Calculated properties

| Formula | Space group | Case | Method | Frequency below which phonons contribute 50% of κ_L [cm-1] | Frequency below which phonons contribute 90% of κ_L [cm-1] |
|---|---|---|---|---|---|
| As2MnO4 | P4_2/mbc | at 300 K | r2SCAN+U | 49 | 235 |
| O8V2Zn3 | Cmce | at 300 K | r²SCAN | 57 | 176 |
| B6CLi | Amm2 | at 300 K | r²SCAN | 144 | 352 |
| CuAu-ordered GaInP2 | - | at 300 K | r²SCAN | 60 | 101 |
| Gd2HfO5 | Pnma | at 300 K | r²SCAN | 43 | 128 |
| MgMnO6Te | P-31c | at 600 K | r2SCAN+U | 95 | 196 |
| Ga2VO4 | Imma | at 600 K | r2SCAN+U | 80 | 212 |
| ZnCrP2O7 | P-1 | at 600 K | r2SCAN+U | 73 | 410 |
| MgNiSiO4 | Pnma | at 600 K | r2SCAN+U | 92 | 245 |
| NaS2Sm | R-3m | at 300 K | r²SCAN | 67 | 126 |
| O8Pd4Sr | R-3m | at 300 K | r²SCAN | 79 | 252 |
| As3Ca3Ga | Pnma | at 600 K | r²SCAN | 53 | 124 |